Simulation summary

| Formula | Symmetry | Theory | Result |
|---|---|---|---|
| NaBa$_3$IrO$_6$ | R-3c | DFT-r2SCAN | E_above_hull 0.0 meV per atom; cohesion energy 5.10 eV atom⁻¹; D$_{calc}$ 6.80 g cm⁻³; formation energy per atom including spin-orbit coupling -2.260 eV atom⁻¹ |
| C$_{15}$H$_{12}$Ag$_2$N$_4$O$_6$S | P-1 | r2SCAN+rVV10 shifted to the HSE06 gap | n (λ = 589 nm, E at 29° to a) 1.65; refractive index at 589 nm at 14° to the c axis 2.01; real part of the refractive index at 589 nm with the electric field 28° off the b axis 2.04 |
| RbScHBP$_2$O$_9$ | P-1 | DFT-r2SCAN | second-order elastic constant C$_{24}$ -11.4 GPa; second-order elastic constant C$_{25}$ 4.2 GPa; second-order elastic constant C$_{26}$ -4.3 GPa; second-order elastic constant C$_{34}$ -18.9 GPa; second-order elastic constant C$_{35}$ 9.8 GPa; second-order elastic constant C$_{36}$ -11.8 GPa |
| NaTlReCl6 | P-31c | r2SCAN+rVV10 | E_above_hull 64 meV per atom; cohesion energy 3.42 eV atom⁻¹; D$_{calc}$ 4.05 g cm⁻³; formation energy per atom including spin-orbit coupling -1.238 eV atom⁻¹ |